DFT results

[r2SCAN] copper tungsten oxide (CuW2O6) (Immm): cell volume V (36 atoms) = 413.3 Å³
[vdW-DF-cx] sodium calcium lanthanum nitride (Na3CaLaN) (P3m1): cell volume V (Z = 1) = 178.9 Å³
[r2SCAN+rVV10] ZnC4N4H2S6 (Pbcn): cell volume V (68 atoms) = 1101 Å³
[r2SCAN] Y2Cd intermetallic (I4/mmm): cell volume V (6 atoms) = 172.4 Å³, volume per atom = 28.74 Å³
[PBE+D3(BJ)] tungsten molybdenum vanadium selenide (WMo2VSe8) (P-6m2): cell volume V (Z = 1) = 235.3 Å³
[rev-vdW-DF2] SbAs5S3Se6 (Cm): cell volume V = 690.3 Å³, number of atoms in the cell = 30, volume per atom = 23.01 Å³
[r2SCAN] Hf2Mn (Fd-3m): cell volume V (Z = 32) = 1838 Å³
[EAM (force field)] CoPd3Ni8 intermetallic (C2/m): cell volume V (24 atoms) = 288.8 Å³, volume per atom = 12.03 Å³
[rVV10] MoW3S4Se4 (P1): cell volume V (12 atoms) = 239.7 Å³
[r2SCAN+U] silver vanadium fluoride (AgVF7) (P21): cell volume V = 272.3 Å³, number of formula units Z = 2
[PBE] gold gallium oxide (AuGaO2) (P3m1): cell volume V (Z = 1) = 55.69 Å³, volume per atom = 13.92 Å³
[PBEsol] Zr3Ti3Ge2As (P-62m): cell volume V (9 atoms) = 157.3 Å³
[PBE] RuCo2PtSi8 (R3m): cell volume V (hexagonal axes) = 512.4 Å³, number of atoms in the cell = 36
[r2SCAN] PdNiBi intermetallic (P-62m): cell volume V = 159.7 Å³, number of formula units Z = 3
[r2SCAN] Ag2Zn2AlGaSe6 (P1): cell volume V = 289.2 Å³, number of formula units Z = 1, volume per atom = 24.10 Å³
[PBEsol] hafnium zirconium titanium selenide (HfZr2TiSe8) (Amm2): cell volume V = 615.1 Å³, number of formula units Z = 2
[vdW-DF2] copper mercury iodide (CuHgI4) (P-4m2): cell volume V = 243.9 Å³, number of formula units Z = 1
[LDA] In3GaAlN5 (R3m): cell volume V (hexagonal axes) = 398.7 Å³, number of atoms in the cell = 30
[PBEsol] rhombohedral Sb (R-3m): cell volume V (hexagonal axes) = 178.8 Å³, number of atoms in the cell = 6
[r2SCAN+rVV10] rhenium ditelluride (P63/mmc): cell volume V (6 atoms) = 158.5 Å³
[LAK] Ta2CrCu intermetallic (Fm-3m): cell volume V = 247.8 Å³, number of atoms in the cell = 16
[PET-MAD-S 1.6 (machine-learned potential)] Ba2Ag6In (P-3m1): cell volume V = 224.6 Å³, number of atoms in the cell = 9
[PET-OMAD-S (machine-learned potential)] AuPd2 intermetallic (P-3m1): cell volume V = 46.05 Å³, number of atoms in the cell = 3
[r2SCAN] copper niobium telluride (CuNbTe2) (P21/m): cell volume V (Z = 2) = 181.4 Å³
[vdW-DF-cx] cotunnite-type calcium chloride: cell volume V = 268.6 Å³, number of atoms in the cell = 12
[HSE06] HfAu4Al intermetallic (Cmmm): cell volume V (Z = 2) = 209.1 Å³
[HISS] Zr4Mo4SiGe3 (Pm): cell volume V = 203.8 Å³, number of atoms in the cell = 12
[PBEsol] Sn4Si3Ge (P3m1): cell volume V (8 atoms) = 217.3 Å³
[r2SCAN] Sr4RhAg3 (Pmm2): cell volume V = 239.1 Å³, number of formula units Z = 1
[r2SCAN] barium lanthanum oxide (Ba4LaO5) (I4): cell volume V = 405.8 Å³, number of atoms in the cell = 20
[PBEsol] copper hafnium sulfide (Cu2HfS3) (C2/m): cell volume V (24 atoms) = 426.8 Å³
[LDA] β-cobalt: cell volume V (4 atoms) = 40.12 Å³, volume per atom = 10.03 Å³